With MS0, we obtain for Sr2Zn2BiSbF2 (#99) a cell volume of 179.9 Å³ and a number of formula units Z of 1. Calculations on potassium plumbite (K2PbO2) (#71) with MACE-MPA-0 (machine-learned potential) yield a unit-cell volume of 234.3 Å³, a number of formula units Z of 2 and a volume per atom of 23.43 Å³. With rVV10, we obtain for C10H12P2O4 (P-1) a volume of the unit cell of 292.0 Å³ and a number of atoms in the cell of 28. Calculations on Ba3Sr3Pb2SbGe3 (#5) with GAM yield a conventional cell volume of 910.0 Å³ and a number of formula units Z of 2. Calculations on Sc2ZrNiCu2Ga3 (#8) with r2SCAN yield a conventional cell volume (36 atoms) of 571.9 Å³ and a volume per atom of 15.89 Å³. With r2SCAN+rVV10, we obtain for InHf2AsTe2 (#164) a cell volume (Z = 1) of 153.4 Å³. With PBE, we obtain for GaAl2BP4 (#156) a cell volume (8 atoms) of 148.5 Å³. With r2SCAN, we obtain for erbium platinum sulfide (Er2PtS) (#63) a unit cell volume of 338.2 Å³ and a number of atoms in the cell of 16. With HISS, we obtain for the Ir-Pt compound IrPt2 (#12) a unit cell volume (Z = 2) of 87.61 Å³. With PET-OMAD-S (machine-learned potential), we obtain for lanthanum copper silicide (LaCuSi) (#194) (remark: doubtful: it relaxed to a cell whose proportions differ from the given one's by over 8%) a unit cell volume of 122.3 Å³ and a number of atoms in the cell of 6. With PBEsol, we obtain for Mn4IrRhSi2 (P-4m2) a volume of the conventional unit cell (Z = 1) of 95.06 Å³. With r2SCAN+rVV10, we obtain for Mo2S3Se (#6) a volume of the conventional unit cell of 114.6 Å³ and a number of formula units Z of 1. With r2SCAN, we obtain for Ti8C3N2 (#12) a unit cell volume (26 atoms) of 312.8 Å³. Calculations on tetragonal germanium phosphide with PBEsol yield a unit-cell volume (4 atoms) of 70.00 Å³. With SCAN+rVV10, we obtain for Cs5AuO2Se (#123) a unit-cell volume (Z = 1) of 330.4 Å³. With r2SCAN, we obtain for tungsten aluminum boride (W2AlB2) (#59) a unit cell volume of 110.6 Å³ and a number of atoms in the cell of 10.